r²SCAN + SOC run on LiPaSeS2 (#11) finished: VB spin splitting = 0.00 meV, k-linear spin-splitting coefficient of the valence band = 0.00 eV Å, spin-splitting energy ΔE (CB) = 0.00 meV, CB spin-splitting coefficient α = 0.00 eV Å
r²SCAN + SOC run on La4NS3Cl3 (#186) finished: VB spin splitting = 17 meV, spin-splitting energy ΔE (CB) = 0.00 meV
r²SCAN + SOC run on LaAc(AsO4)2 (I-4m2) finished: VB spin splitting = 0.00 meV, spin-splitting energy ΔE (CB) = 0.00 meV
r²SCAN + SOC run on Cs2PoF6 (P-3m1) finished: VB spin splitting = 0.00 meV, k-linear spin-splitting coefficient of the valence band = 0.00 eV Å, spin-splitting energy ΔE (CB) = 0.00 meV, CB spin-splitting coefficient α = 0.00 eV Å
r²SCAN + SOC run on K3Tl2GaBr6 (#12) finished: VB spin splitting = 0.00 meV, k-linear spin-splitting coefficient of the valence band = 0.00 eV Å, spin-splitting energy ΔE (CB) = 0.00 meV, CB spin-splitting coefficient α = 0.00 eV Å
r²SCAN + SOC run on C6H4Cl2N2O2 (P21/c) finished: VB spin splitting = 0.00 meV, k-linear spin-splitting coefficient of the valence band = 0.00 eV Å, spin-splitting energy ΔE (CB) = 0.00 meV, CB spin-splitting coefficient α = 0.00 eV Å
r²SCAN + SOC run on LiTiF5 (#15) finished: VB spin splitting = 0.00 meV, k-linear spin-splitting coefficient of the valence band = 0.00 eV Å, spin-splitting energy ΔE (CB) = 0.00 meV, CB spin-splitting coefficient α = 0.00 eV Å
r²SCAN + SOC run on Rb3Bi(AsO4)2 (#164) finished: VB spin splitting = 0.00 meV, k-linear spin-splitting coefficient of the valence band = 0.00 eV Å, spin-splitting energy ΔE (CB) = 0.00 meV, CB spin-splitting coefficient α = 0.00 eV Å
r²SCAN + SOC run on TiO(IO3)2 (#36) finished: VB spin splitting = 0.00 meV, spin-splitting energy ΔE (CB) = 0.00 meV, CB spin-splitting coefficient α = 0.06 eV Å
r²SCAN + SOC run on Cs4RbKBi2 (#187) finished: VB spin splitting = 14 meV, k-linear spin-splitting coefficient of the valence band = 0.17 eV Å, spin-splitting energy ΔE (CB) = 0.00 meV
r²SCAN + SOC run on SrPtV2O8 (#164) finished: VB spin splitting = 0.00 meV, k-linear spin-splitting coefficient of the valence band = 0.00 eV Å, spin-splitting energy ΔE (CB) = 0.00 meV, CB spin-splitting coefficient α = 0.00 eV Å
r²SCAN + SOC run on LiAlH4 (I41/a) finished: VB spin splitting = 0.00 meV, k-linear spin-splitting coefficient of the valence band = 0.00 eV Å, spin-splitting energy ΔE (CB) = 0.00 meV, CB spin-splitting coefficient α = 0.00 eV Å
r²SCAN + SOC run on TlBa2AcO5 (Cmc21) finished: VB spin splitting = 56 meV, spin-splitting energy ΔE (CB) = 0.00 meV, CB spin-splitting coefficient α = 0.06 eV Å
r²SCAN + SOC run on Na3SbS3 (P213) finished: VB spin splitting = 23 meV, spin-splitting energy ΔE (CB) = 20 meV
r²SCAN + SOC run on Cd3(SeO3)2(SeO4) (P21) finished: VB spin splitting = 0.00 meV, spin-splitting energy ΔE (CB) = 0.00 meV
r²SCAN + SOC run on C5H6O6U (P21/c) finished: VB spin splitting = 0.00 meV, k-linear spin-splitting coefficient of the valence band = 0.00 eV Å, spin-splitting energy ΔE (CB) = 0.00 meV, CB spin-splitting coefficient α = 0.00 eV Å
r²SCAN + SOC run on SrIn2(P2O7)2 (C2/c) finished: VB spin splitting = 0.00 meV, k-linear spin-splitting coefficient of the valence band = 0.00 eV Å, spin-splitting energy ΔE (CB) = 0.00 meV, CB spin-splitting coefficient α = 0.00 eV Å
r²SCAN + SOC run on YInTe2 (#10) finished: VB spin splitting = 0.00 meV, k-linear spin-splitting coefficient of the valence band = 0.00 eV Å, spin-splitting energy ΔE (CB) = 0.00 meV, CB spin-splitting coefficient α = 0.00 eV Å
r²SCAN + SOC run on Zn2(TeO3)F2 (#62) finished: VB spin splitting = 0.00 meV, k-linear spin-splitting coefficient of the valence band = 0.00 eV Å, spin-splitting energy ΔE (CB) = 0.00 meV, CB spin-splitting coefficient α = 0.00 eV Å
r²SCAN + SOC run on RbKPb2As2 (#156) finished: VB spin splitting = 140 meV, spin-splitting energy ΔE (CB) = 270 meV, CB spin-splitting coefficient α = 2.3 eV Å
r²SCAN + SOC run on C11H9AgClN3S (#2) finished: VB spin splitting = 0.00 meV, k-linear spin-splitting coefficient of the valence band = 0.00 eV Å, spin-splitting energy ΔE (CB) = 0.00 meV, CB spin-splitting coefficient α = 0.00 eV Å
r²SCAN + SOC run on Sr3CaBr8 (#166) finished: VB spin splitting = 0.00 meV, k-linear spin-splitting coefficient of the valence band = 0.00 eV Å, spin-splitting energy ΔE (CB) = 0.00 meV, CB spin-splitting coefficient α = 0.00 eV Å
r²SCAN + SOC run on Ra2Ca2P2O (#139) finished: VB spin splitting = 0.00 meV, k-linear spin-splitting coefficient of the valence band = 0.00 eV Å, spin-splitting energy ΔE (CB) = 0.00 meV, CB spin-splitting coefficient α = 0.00 eV Å
r²SCAN + SOC run on NaTlBeCl4 (P21/m) finished: VB spin splitting = 0.00 meV, k-linear spin-splitting coefficient of the valence band = 0.00 eV Å, spin-splitting energy ΔE (CB) = 0.00 meV, CB spin-splitting coefficient α = 0.00 eV Å
r²SCAN + SOC run on Ag(C4H4N2)(NO2) (#15) finished: VB spin splitting = 0.00 meV, k-linear spin-splitting coefficient of the valence band = 0.00 eV Å, spin-splitting energy ΔE (CB) = 0.00 meV, CB spin-splitting coefficient α = 0.00 eV Å
r²SCAN + SOC run on Sr2NiH6 (#64) finished: VB spin splitting = 0.00 meV, k-linear spin-splitting coefficient of the valence band = 0.00 eV Å, spin-splitting energy ΔE (CB) = 0.00 meV, CB spin-splitting coefficient α = 0.00 eV Å
r²SCAN + SOC run on Rb2SrCaCl6 (#14) finished: VB spin splitting = 0.00 meV, k-linear spin-splitting coefficient of the valence band = 0.00 eV Å, spin-splitting energy ΔE (CB) = 0.00 meV, CB spin-splitting coefficient α = 0.00 eV Å
r²SCAN + SOC run on WTeO6 (#14) finished: VB spin splitting = 0.00 meV, k-linear spin-splitting coefficient of the valence band = 0.00 eV Å, spin-splitting energy ΔE (CB) = 0.00 meV, CB spin-splitting coefficient α = 0.00 eV Å
r²SCAN + SOC run on antiperovskite Ca3PN (#62) finished: VB spin splitting = 0.00 meV, k-linear spin-splitting coefficient of the valence band = 0.00 eV Å, spin-splitting energy ΔE (CB) = 0.00 meV, CB spin-splitting coefficient α = 0.00 eV Å
r²SCAN + SOC run on BaMgGeS4 (#43) finished: VB spin splitting = 0.00 meV, spin-splitting energy ΔE (CB) = 0.00 meV
r²SCAN + SOC run on C2H7K2NO13V2 (#2) finished: VB spin splitting = 0.00 meV, k-linear spin-splitting coefficient of the valence band = 0.00 eV Å, spin-splitting energy ΔE (CB) = 0.00 meV, CB spin-splitting coefficient α = 0.00 eV Å
r²SCAN + SOC run on RbK2As (#225) finished: VB spin splitting = 0.00 meV, k-linear spin-splitting coefficient of the valence band = 0.00 eV Å, spin-splitting energy ΔE (CB) = 0.00 meV, CB spin-splitting coefficient α = 0.00 eV Å